Calculated properties

Task: estimate the r2SCAN+rVV10 result for WCl6 (tungsten hexachloride) (P-3m1).
Answer: E_above_hull 0.0 meV per atom, cohesive energy 3.44 eV per atom, ρ_calc 3.74 g/cm³ and E_form (SOC) -1.112 eV per atom
Experiment gives it a density of 3.52 g/cm³. Experiment gives WCl6 (R-3) a formation enthalpy of -602.5 kJ/mol (298 K).

Task: estimate the r2SCAN+rVV10 result for In4SiS4 (Cc).
Answer: E_above_hull 93 meV per atom, cohesive energy 3.61 eV per atom and ρ_calc 4.48 g/cm³

Q: What does r2SCAN give for ponomarevite (K4Cu4OCl10)?
A: The E_above_hull is 0.0 meV per atom, the cohesive energy is 3.24 eV per atom and the ρ_calc is 2.74 g/cm³.
When it is measured, the density is 2.72 g/cm³ (ponomarevite, calculated from X-ray cell).

Task: estimate the r2SCAN+rVV10 result for Li2CaGeCl6 (C2/c).
Answer: E_above_hull 43 meV per atom, cohesive energy 3.68 eV per atom and ρ_calc 2.32 g/cm³

Task: estimate the r2SCAN result for CsTcF5 (Imma).
Answer: E_above_hull 39 meV per atom, cohesive energy 4.31 eV per atom and ρ_calc 3.86 g/cm³

Q: What does r2SCAN give for SrAg2PdF6 (P21/c)?
A: The E_above_hull is 58 meV per atom, the cohesive energy is 3.81 eV per atom and the ρ_calc is 5.64 g/cm³.

Task: estimate the r2SCAN result for Rb2Zn(CO3)2 (C2/m).
Answer: E_above_hull 37 meV per atom, cohesive energy 4.91 eV per atom and ρ_calc 3.50 g/cm³

Task: estimate the r2SCAN+U result for Sr2Co2O5 (P1).
Answer: E_above_hull 17 meV per atom and ρ_calc 5.24 g/cm³

Task: estimate the r2SCAN result for LiZnPO4·H2O (Pna21).
Answer: E_above_hull 11 meV per atom, cohesive energy 4.47 eV per atom and ρ_calc 2.88 g/cm³
As measured, it has a density of 2.86 g/cm³ (zeolite ABW type, powder, 298 K, calculated from X-ray cell, X-ray Rietveld refinement).

Q: What does r2SCAN give for Mg2SnS4 (P4122)?
A: The E_above_hull is 12 meV per atom, the cohesive energy is 3.80 eV per atom, the ρ_calc is 3.25 g/cm³ and the E_form (SOC) is -1.155 eV per atom.
Experiment gives Mg2SnS4 (orthorhombic, Pnma) a density of 3.237 g/cm³ (single crystal, calculated from X-ray cell).

Task: estimate the r2SCAN+rVV10 result for K2MnGeTe4 (I-42m).
Answer: E_above_hull 0.0 meV per atom, cohesive energy 3.15 eV per atom, ρ_calc 4.64 g/cm³ and E_form (SOC) -0.727 eV per atom

Q: What does r2SCAN+U give for K4PaNp3O12 (R-3)?
A: The E_above_hull is 19 meV per atom and the ρ_calc is 6.65 g/cm³.